Calculated properties

[r²SCAN+rVV10] CeBr2Cl6 in C2/c, monoclinic: cell volume = 1136 Å³, number of formula units Z = 4
[rigid-ion Morse (force field)] Sc2O3 in R-3, rhombohedral: cell volume (hexagonal axes, Z = 6) = 371.1 Å³
[vdW-DF2] Cu3Pt in I4/mmm, tetragonal: unit cell volume (16 atoms) = 228.8 Å³, volume per atom = 14.30 Å³
[optB86b-vdW] Ru2Ni in P4/nmm: unit cell volume (6 atoms) = 76.07 Å³